* Ra$_{3}$Ge$_{2}$B$_{6}$O$_{16}$ (space group P-1, triclinic): r²SCAN average Bader charge of Ra 1.71 e, average Bader charge of Ge 2.49 e, average Bader charge of B 2.43 e, average Bader charge of O -1.54 e
* HfZrPt (space group P4/mmm, tetragonal): r²SCAN average Bader charge of Pt -1.83 e
* ScTaFe2 (space group Fm-3m): r²SCAN average Bader charge of Sc 1.45 e, average Bader charge of Ta 0.60 e, average Bader charge of Fe -1.02 e
* ZrTi$_{2}$Pt$_{4}$Sb$_{4}$ (space group I-42m, tetragonal): r²SCAN average Bader charge of Zr 1.76 e, average Bader charge of Ti 1.56 e, average Bader charge of Pt -1.42 e, average Bader charge of Sb 0.20 e
* Zr$_{3}$RhAu$_{2}$Zn$_{3}$ (space group P-62m, hexagonal): r²SCAN average Bader charge of Zr 1.56 e, average Bader charge of Rh -1.10 e, average Bader charge of Au -1.62 e, average Bader charge of Zn -0.12 e
* NaCa$_{2}$Si$_{3}$O$_{8}$(OH) (space group P-1, triclinic): r²SCAN average Bader charge of Na 0.89 e, average Bader charge of Ca 1.63 e, average Bader charge of H 0.65 e, average Bader charge of Si 3.32 e, average Bader charge of O -1.64 e
* AgZn$_{8}$Ga$_{5}$ (space group I-4, tetragonal): r²SCAN average Bader charge of Ag -0.16 e, average Bader charge of Zn 0.06 e, average Bader charge of Ga -0.06 e
* Sc$_{3}$Co$_{2}$Si$_{3}$ (space group Cmcm, orthorhombic): r²SCAN average Bader charge of Sc 1.55 e, average Bader charge of Co -0.86 e, average Bader charge of Si -0.98 e
* WMo2Te6 (space group P3m1): r²SCAN+rVV10 average Bader charge of W 0.73 e, average Bader charge of Mo 0.68 e, average Bader charge of Te -0.35 e
* Sr$_{3}$Nb$_{4}$O$_{12}$ (space group Im-3, cubic): r²SCAN average Bader charge of Sr 1.64 e, average Bader charge of Nb 2.70 e, average Bader charge of O -1.31 e
* MgNb$_{2}$Rh$_{3}$Sb$_{3}$ (space group Cc, monoclinic): r²SCAN average Bader charge of Mg 1.63 e, average Bader charge of Nb 1.35 e, average Bader charge of Rh -1.23 e, average Bader charge of Sb -0.21 e
* NaMo$_{2}$O$_{2}$(PO$_{4}$)(P$_{2}$O$_{7}$) (space group P2$_{1}$/c, monoclinic): r²SCAN+U average Bader charge of Na 0.91 e, average Bader charge of Mo 2.72 e, average Bader charge of P 3.90 e, average Bader charge of O -1.39 e
* LaFeNiP$_{2}$ (space group I-4m2, tetragonal): r²SCAN average Bader charge of La 1.56 e, average Bader charge of Fe 0.45 e, average Bader charge of Ni 0.01 e, average Bader charge of P -1.01 e
* La$_{6}$GaSi$_{2}$ (space group Immm, orthorhombic): r²SCAN average Bader charge of La 0.84 e, average Bader charge of Ga -1.91 e, average Bader charge of Si -1.56 e
* AlCrF5 (space group Immm): r²SCAN+U average Bader charge of Al 2.65 e, average Bader charge of Cr 1.65 e, average Bader charge of F -0.86 e
* PaPu$_{2}$Zn$_{6}$ (space group R-3m, rhombohedral): r²SCAN average Bader charge of Pa 0.98 e, average Bader charge of Pu 0.74 e, average Bader charge of Zn -0.41 e
* HfMnIn$_{5}$ (space group P4/mmm, tetragonal): r²SCAN average Bader charge of Hf 1.18 e, average Bader charge of Mn 0.28 e, average Bader charge of In -0.29 e
* Pt$_{2}$CrAl (space group P4/mmm, tetragonal): r²SCAN average Bader charge of Pt -1.48 e, average Bader charge of Cr 0.99 e, average Bader charge of Al 1.97 e
* Na2ZnPd2O6 (space group C2/m): r²SCAN average Bader charge of Na 0.88 e, average Bader charge of Zn 1.33 e, average Bader charge of Pd 1.45 e, average Bader charge of O -1.00 e
* TiNb$_{11}$ (space group Cmmm, orthorhombic): r²SCAN average Bader charge of Ti 0.93 e, average Bader charge of Nb -0.08 e
* Cr$_{2}$NiPt$_{5}$ (space group Pbam, orthorhombic): r²SCAN average Bader charge of Cr 1.16 e, average Bader charge of Ni 0.35 e, average Bader charge of Pt -0.53 e
* C$_{21}$H$_{14}$BrNO (space group P-1, triclinic): r²SCAN+rVV10 average Bader charge of C 0.09 e, average Bader charge of H 0.06 e, average Bader charge of O -1.19 e, average Bader charge of N -1.34 e, average Bader charge of Br -0.08 e
* NiCo(TeO$_{3}$)$_{2}$ (space group C2, monoclinic): r²SCAN+U average Bader charge of Ni 1.36 e, average Bader charge of Co 1.40 e, average Bader charge of Te 2.34 e, average Bader charge of O -1.24 e
* MnZnB (space group Cmcm, orthorhombic): r²SCAN average Bader charge of Mn 0.73 e, average Bader charge of Zn -0.02 e, average Bader charge of B -0.72 e